{"compound": "anti-Ruddlesden–Popper Ca4Bi2O", "system": "+0.5% [100] uniaxial strain", "method": "DFT-PBEsol", "average electron effective mass [m_e]": 0.20}
{"compound": "PtS (platinum(II) sulfide)", "space_group": "P42/mmc", "system": "biaxially strained by -0.75% in the (001) plane", "method": "DFT-PBEsol", "average electron effective mass [m_e]": 1.12}
{"compound": "PrNdZn2Sb2O2", "space_group": "P4mm", "method": "DFT (r2SCAN)", "average electron effective mass [m_e]": 0.19}
{"compound": "LiBi2InO6", "space_group": "R3", "method": "DFT (r2SCAN)", "average electron effective mass [m_e]": 1.40}
{"compound": "ScBiO4", "space_group": "Cmmm", "system": "at 2 GPa", "method": "GLLB-SC", "average electron effective mass [m_e]": 0.33}
{"compound": "Li2CoBr4", "space_group": "P2/m", "method": "r2SCAN+U", "average electron effective mass [m_e]": 36.00}
{"compound": "TlNbO3 (thallium niobate)", "space_group": "R-3", "method": "r2SCAN+rVV10", "average electron effective mass [m_e]": 1.20}
{"compound": "La2WN4", "space_group": "Fddd", "method": "DFT (r2SCAN)", "average electron effective mass [m_e]": 0.46}
{"compound": "Y2RuO6", "space_group": "P21/c", "method": "DFT (r2SCAN)", "average electron effective mass [m_e]": 1.60}
{"compound": "Mg3CdTi4N8", "space_group": "P1", "method": "DFT-PBEsol", "average electron effective mass [m_e]": 1.10}
{"compound": "K2SiO3 (potassium metasilicate)", "space_group": "Cmce", "method": "DFT (r2SCAN)", "average electron effective mass [m_e]": 0.47}
{"compound": "Lu2CrH6", "space_group": "Fm-3m", "method": "DFT (r2SCAN)", "average electron effective mass [m_e]": 0.49}
{"compound": "Cs4HgAs2", "space_group": "R-3m", "method": "r2SCAN+rVV10", "average electron effective mass [m_e]": 0.31}
{"compound": "C22H20Ag2F6N4O6S2", "space_group": "P-1", "method": "r2SCAN+rVV10", "average electron effective mass [m_e]": 16.00}
{"compound": "Rb2HgBr3Cl", "space_group": "Immm", "method": "r2SCAN+rVV10", "average electron effective mass [m_e]": 0.55}
{"compound": "LiCaRhF6", "space_group": "P-31c", "method": "DFT (r2SCAN)", "average electron effective mass [m_e]": 18.00}
{"compound": "KCrZrS4", "space_group": "Pm", "method": "DFT (r2SCAN)", "average electron effective mass [m_e]": 0.89}
{"compound": "CaBO2(OH)", "space_group": "P21/c", "method": "DFT (r2SCAN)", "average electron effective mass [m_e]": 0.53}
{"compound": "PdGeS3", "space_group": "C2/m", "method": "r2SCAN+rVV10", "average electron effective mass [m_e]": 0.54}
{"compound": "LiAg2InCl6", "space_group": "R3", "system": "cell parameters taken from LiAg2BiCl6", "method": "WC", "average electron effective mass [m_e]": 0.43}
{"compound": "C5N4", "space_group": "R3c", "method": "HLE17", "remark": "doubtful", "average electron effective mass [m_e]": 5.19}
{"compound": "RbPmTe2", "space_group": "R-3m", "method": "r2SCAN+rVV10", "average electron effective mass [m_e]": 0.49}
{"compound": "Ba2LaBiO6", "space_group": "I4/m", "method": "DFT (r2SCAN)", "average electron effective mass [m_e]": 0.50}
{"compound": "CsKTcO4", "space_group": "P21/m", "method": "DFT (r2SCAN)", "average electron effective mass [m_e]": 5.70}
{"compound": "SnGeO3", "space_group": "P21/m", "method": "rSCAN", "remark": "doubtful", "average electron effective mass [m_e]": 0.49}
{"compound": "KCd2GaO4", "space_group": "I-42m", "method": "DFT (r2SCAN)", "average electron effective mass [m_e]": 0.23}
{"compound": "AgBa2ReO6", "space_group": "Fm-3m", "method": "DFT-PBEsol", "remark": "doubtful: two programs disagree under PBEsol", "average electron effective mass [m_e]": 4.54}
{"compound": "AgPuO3", "space_group": "Pnma", "method": "DFT (r2SCAN)", "average electron effective mass [m_e]": 3.90}
{"compound": "layered Na2Fe(PO4)F", "method": "r2SCAN+U", "average electron effective mass [m_e]": 4.80}
{"compound": "trirutile magnesium tantalate", "system": "+1.5% [110] uniaxial strain", "method": "r2SCAN+SOC", "average electron effective mass [m_e]": 1.64}
{"compound": "Cs2K2TiTe4", "space_group": "C222", "method": "DFT (r2SCAN)", "remark": "doubtful", "average electron effective mass [m_e]": 6.20}
{"compound": "SrCu2O3", "space_group": "Cmmm", "method": "DFT (r2SCAN)", "average electron effective mass [m_e]": 2.40}